DFT results

PtRh4Au4 in I4/mmm; BEEF-vdW (remark: doubtful); density of states within about 0.4 eV of the Fermi energy: 1.295 states/eV per atom
L12 NbRu3, lutetium dopant on a niobium site (Lu_Nb), 1 out of 8; DFT (r2SCAN); density of states within about 0.4 eV of the Fermi energy: 1.106 states/eV per atom
Hf5FeSb2 in C2/c, zinc dopant on an iron site (Zn_Fe), 1 out of 4; DFT (LDA); density of states within about 0.4 eV of the Fermi energy: 0.935 states/eV per atom
V2Ta3Nb2C7 in R3m, uniaxial ε_[0001] = +2.4%, ε⊥ = 0; DFT (r2SCAN); density of states within about 0.4 eV of the Fermi energy: 0.406 states/eV per atom; strain energy per atom: 10.29 meV/atom; uniaxial stress σ (positive in tension): 12.80 GPa
Sc2NiPd in P4/mmm, (1,1) superlattice; DFT (LDA); density of states within about 0.4 eV of the Fermi energy: 0.719 states/eV per atom